DFT results

r²SCAN gives Ni₅GeB₂ (I4/mcm, no. 140) a main component V_zz of the EFG tensor at Ge of 2.53 ×10²¹ V/m², an EFG asymmetry parameter η at the Ge site of 0.00, an absolute value of the nuclear quadrupole coupling constant of germanium of 12.0 MHz, a highest pure quadrupole resonance frequency of germanium of 2.00 MHz, a main component V_zz of the EFG tensor at B of -0.18 ×10²¹ V/m² and an EFG asymmetry parameter η at the B site of 0.79. r2SCAN+U predicts that CuPtAsO6 (C2/c) has a main component V_zz of the EFG tensor at Cu of -22.2 ×10²¹ V/m², an EFG asymmetry parameter η at the Cu site of 0.19, an absolute value of the nuclear quadrupole coupling constant of copper of 118 MHz, a highest pure quadrupole resonance frequency of copper of 59.3 MHz, a main component V_zz of the EFG tensor at As of 4.12 ×10²¹ V/m² and an EFG asymmetry parameter η at the As site of 0.40. r²SCAN gives YCo₂GaC (Cmcm, no. 63) a main component V_zz of the EFG tensor at Ga of 6.14 ×10²¹ V/m², an EFG asymmetry parameter η at the Ga site of 0.21, an absolute value of the nuclear quadrupole coupling constant of gallium of 25.4 MHz, a highest pure quadrupole resonance frequency of gallium of 12.8 MHz, a main component V_zz of the EFG tensor at C of -2.73 ×10²¹ V/m² and an EFG asymmetry parameter η at the C site of 0.33.